Computed values

intermetallic SrMgZn5 (space group No. 119) (same cell size and shape as SrMgAu5) was studied in r2SCAN, where its near-Fermi-level density of states (DOS, window half-width ≈ 0.2 eV) equals 0.316 states/eV per atom.
The (10-11) surface of hcp Ru (space group P63/mmc) (10.2 Å film) was studied in HSE06, where its near-Fermi-level density of states (DOS, window half-width ≈ 0.2 eV) equals 0.793 states/eV per atom.
Within HSE12, Pd6AgAl2 (space group Fmmm) (on the lattice of Pd6CuAl2) is found to have a near-Fermi-level density of states (DOS, window half-width ≈ 0.2 eV) of 0.229 states/eV per atom.
intermetallic Cu2NiSn (space group No. 123) ([110] axis strained uniaxially by -1.5%) was studied in r2SCAN, where its near-Fermi-level density of states (DOS, window half-width ≈ 0.2 eV) equals 0.407 states/eV per atom, its Fermi-surface average of vF equals 7.601 10⁵ m/s, its ΔE vs. the undeformed cell equals 1.586 meV per atom and its uniaxial tensile stress (negative in compression) equals -2.847 GPa.
Lu2Ga (space group I4/mmm) was studied in r2SCAN, where its near-Fermi-level density of states (DOS, window half-width ≈ 0.2 eV) equals 0.662 states/eV per atom, its Fermi-surface average of vF equals 3.801 10⁵ m/s, its orientationally averaged unscreened plasma frequency equals 3.729 eV, its Drude ħω_p (ab-plane component) equals 4.251 eV, its c-axis Drude plasma frequency equals 2.360 eV and its direction-averaged ρλ equals 17.63 10⁻¹⁶ Ω m².
intermetallic TaCu3Zn2 (space group No. 123) was studied in vdW-DF-C09, where its near-Fermi-level density of states (DOS, window half-width ≈ 0.2 eV) equals 0.411 states/eV per atom.
lithium magnesium platinum phosphide (LiMgPtP) (space group No. 216) was studied in r2SCAN, where its near-Fermi-level density of states (DOS, window half-width ≈ 0.2 eV) equals 0.115 states/eV per atom.
Within HSE06, titanium vanadium antimonide (TiV5Sb2) (space group No. 115) is found to have a near-Fermi-level density of states (DOS, window half-width ≈ 0.2 eV) of 0.497 states/eV per atom.
intermetallic Au3Cu7 (space group No. 12) was studied in r2SCAN+SOC, where its near-Fermi-level density of states (DOS, window half-width ≈ 0.2 eV) equals 0.276 states/eV per atom.
niobium boride (Nb3B2) (space group No. 127) ([110] axis strained uniaxially by +3%) was studied in WC, where its near-Fermi-level density of states (DOS, window half-width ≈ 0.2 eV) equals 0.274 states/eV per atom.
Within MS2, intermetallic Ta2RuAl (space group No. 71) (same cell size and shape as Mo2RuAl) is found to have a near-Fermi-level density of states (DOS, window half-width ≈ 0.2 eV) of 0.619 states/eV per atom and a Fermi-surface average of vF of 4.231 10⁵ m/s.
Within r2SCAN, ScAgLi2 (space group Fm-3m) is found to have a near-Fermi-level density of states (DOS, window half-width ≈ 0.2 eV) of 1.262 states/eV per atom and a Fermi-surface average of vF of 2.720 10⁵ m/s.
Within OFR2, CuPd5 (space group R32) is found to have a near-Fermi-level density of states (DOS, window half-width ≈ 0.2 eV) of 1.910 states/eV per atom.
strontium molybdenum sulfide (SrMoS3) (space group No. 221) (4.5 GPa) was studied in r2SCAN, where its near-Fermi-level density of states (DOS, window half-width ≈ 0.2 eV) equals 0.468 states/eV per atom.
Within HSE12s, zinc lanthanum silicide (Zn2LaSi2) (space group No. 123) (same cell size and shape as Mg2LaSi2) is found to have a near-Fermi-level density of states (DOS, window half-width ≈ 0.2 eV) of 0.242 states/eV per atom.
Within r2SCAN, cobalt silicide (Co3Si) (space group No. 194) (uniaxially strained by +2.4% along [0001], zero transverse strain) is found to have a near-Fermi-level density of states (DOS, window half-width ≈ 0.2 eV) of 0.933 states/eV per atom, a ΔE vs. the undeformed cell of 9.274 meV per atom and a uniaxial tensile stress (negative in compression) of 11.71 GPa.
Within vdW-DF3-opt2, 3R-niobium(IV) sulfide is found to have a near-Fermi-level density of states (DOS, window half-width ≈ 0.2 eV) of 0.936 states/eV per atom and a Fermi-surface average of vF of 2.283 10⁵ m/s.
intermetallic La3Ag2NiSn3 (space group No. 189) was studied in LDA, where its near-Fermi-level density of states (DOS, window half-width ≈ 0.2 eV) equals 0.737 states/eV per atom.
hafnium zirconium nitride (HfZr3N4) (space group No. 47) was studied in LDA, where its near-Fermi-level density of states (DOS, window half-width ≈ 0.2 eV) equals 0.308 states/eV per atom.
Fe3Co4Mn3 (space group P3m1) (on the lattice of Fe3Co4Pd3) was studied in PBEsol (remark: doubtful), where its near-Fermi-level density of states (DOS, window half-width ≈ 0.2 eV) equals 1.495 states/eV per atom, its electron spin polarization in an energy window around EF equals -21.92 % and its maximum site-projected spin moment equals 2.881 μ_B.
A (001)-oriented surface of yttrium ruthenium phosphide (YRu4P2) (space group No. 136) (film 5.6 angstroms in thickness) was studied in HSE12s, where its near-Fermi-level density of states (DOS, window half-width ≈ 0.2 eV) equals 0.658 states/eV per atom.
intermetallic CaAgZn2Al (space group No. 44) was studied in HISS, where its near-Fermi-level density of states (DOS, window half-width ≈ 0.2 eV) equals 0.409 states/eV per atom.
Within r2SCAN+SOC, intermetallic Au4InGa2 (space group No. 166) is found to have a near-Fermi-level density of states (DOS, window half-width ≈ 0.2 eV) of 0.375 states/eV per atom.
Within PBEsol, Hf4CN3 (space group P-3m1) is found to have a near-Fermi-level density of states (DOS, window half-width ≈ 0.2 eV) of 0.238 states/eV per atom, a Hill-averaged shear modulus GH of 166.2 GPa, a Hill Young's modulus EH of 412.6 GPa, an elastic constant C11 of 524.5 GPa, an elastic constant C12 of 157.2 GPa and an elastic constant C13 of 113.0 GPa.